Simulation summary

With DFT-PBEsol, we obtain for TaMoCN in P6̄m2 a unit-cell volume of 48.44 Å³ and a number of formula units Z of 1. Calculations on HfSi₂N₄ in P2₁/m with GFN1-xTB (tight binding) yield a unit-cell volume of 179.6 Å³ and a number of atoms in the cell of 14. With DFT-PBEsol, we obtain for CdHg₄SeTe₄ in R3̄m a unit-cell volume (hexagonal axes) of 789.7 Å³, a number of formula units Z of 3 and a volume per atom of 26.32 Å³. Calculations on Co₄Ni₂Al₉ in R3 with DFT-PBEsol yield a unit-cell volume (hexagonal axes) of 601.7 Å³, a number of formula units Z of 3 and a volume per atom of 13.37 Å³.